Calculated properties

Ce-Fe-Al compound CeFe2Al8 (Pbam); r²SCAN; total magnetic moment 0.00 μB per formula unit
Th<sub>2</sub>SbTe (No. 166); r²SCAN; total magnetic moment 0.00 μB per formula unit
intermetallic Mn<sub>2</sub>Ga<sub>5</sub> (No. 127); r²SCAN; total magnetic moment 5.15 μB per formula unit
YMo<sub>2</sub>F<sub>11</sub> (yttrium molybdenum fluoride) (No. 72); r2SCAN+U; total magnetic moment 0.00 μB per formula unit
CoGe(BO<sub>3</sub>)<sub>2</sub> (No. 148); r2SCAN+U; total magnetic moment 3.0 μB per formula unit
Na2CdS2 (P-3m1); r²SCAN; total magnetic moment 0.00 μB per formula unit
PdRuF<sub>6</sub> (palladium ruthenium fluoride) (No. 149); HSE; total magnetic moment 0.00 μB per formula unit
intermetallic NiHg<sub>3</sub> (No. 65); r²SCAN; total magnetic moment 0.00 μB per formula unit